Calculations on Cd3MgO4 in Cmmm, #65 with DFT-r2SCAN yield a mean on site force constant (Mg) of 102 N/m, a mean on site force constant (Cd) of 149 N/m and a mean on site force constant (O) of 122 N/m. Calculations on Cs2Pd3Se4 in Fmmm, #69 with r2SCAN+rVV10 yield a mean on site force constant (Cs) of 27 N/m, a mean on site force constant (Pd) of 165 N/m and a mean on site force constant (Se) of 124 N/m. With r2SCAN+rVV10, we obtain for BeBr4Tl2 in P21/m, #11 a mean on site force constant (Tl) of 22 N/m, a mean on site force constant (Be) of 115 N/m and a mean on site force constant (Br) of 61 N/m. With DFT-r2SCAN, we obtain for IrMgO6Ta in P42nm, #102 a mean on site force constant (Mg) of 158 N/m, a mean on site force constant (Ir) of 686 N/m, a mean on site force constant (Ta) of 358 N/m and a mean on site force constant (O) of 234 N/m. Calculations on AlInS2 in C2/m, #12 with r2SCAN+rVV10 yield a mean on site force constant (In) of 61 N/m, a mean on site force constant (Al) of 222 N/m and a mean on site force constant (S) of 149 N/m. Calculations on Cr5MgS8 in I-4m2, #119 with DFT-r2SCAN yield a mean on site force constant (Mg) of 116 N/m, a mean on site force constant (Cr) of 175 N/m and a mean on site force constant (S) of 147 N/m. With DFT-r2SCAN, we obtain for TlCr3S5 in C2/m a mean on site force constant (Tl) of 21 N/m, a mean on site force constant (Cr) of 183 N/m and a mean on site force constant (S) of 140 N/m. Calculations on Ba2MgH6 in P-3m1 with DFT-r2SCAN yield a mean on site force constant (Ba) of 82 N/m, a mean on site force constant (Mg) of 121 N/m and a mean on site force constant (H) of 43 N/m. With r2SCAN+U, we obtain for BaC2CeFO6 in R-3m, #166 a mean on site force constant (Ba) of 75 N/m, a mean on site force constant (Ce) of 189 N/m, a mean on site force constant (C) of 907 N/m, a mean on site force constant (O) of 389 N/m and a mean on site force constant (F) of 53 N/m. With DFT-r2SCAN, we obtain for delta-Al3FeSi2 in Pbcn, #60 a mean on site force constant (Fe) of 247 N/m, a mean on site force constant (Al) of 138 N/m and a mean on site force constant (Si) of 134 N/m. Calculations on BiO6PdSb in P-31c, #163 with DFT-r2SCAN yield a mean on site force constant (Bi) of 128 N/m, a mean on site force constant (Pd) of 618 N/m, a mean on site force constant (Sb) of 539 N/m and a mean on site force constant (O) of 209 N/m. Calculations on Sn(IO3)4 in P-1 with r2SCAN+rVV10 yield a mean on site force constant (Sn) of 403 N/m, a mean on site force constant (I) of 580 N/m and a mean on site force constant (O) of 220 N/m.